{"formula": "Na₂TlAgF₆", "sg": "R3", "xc": "hybrid DFT (HSE06)", "computed VBM–CBM gap [eV]": 3.49}
{"formula": "ZrTiN2", "sg": "P4/mmm", "case": "neutral O interstitial, 32-atom cell", "xc": "DFT (PBE)", "largest displacement of a host atom [Å]": 0.551}
{"formula": "Hf₃Nb₂C₅", "sg": "C2/m", "case": "neutral Hf antisite on the Nb site, 30-atom cell", "xc": "DFT (r2SCAN)", "density of states within about 0.4 eV of the Fermi energy [states/eV per atom]": 0.241}
{"formula": "TiWGe₂", "sg": "P4mm", "xc": "DFT (PBEsol)", "directionally averaged resistivity–mean free path product [10⁻¹⁶ Ω m²]": 11.67, "resistivity–mean free path product in the basal plane [10⁻¹⁶ Ω m²]": 9.170, "Voigt-Reuss-Hill Poisson ratio ν_VRH": 0.270, "isotropic aggregate VP [km/s]": 5.387, "polycrystalline transverse sound velocity [km/s]": 3.025, "elastic-constant Debye temperature TD [K]": 404.1}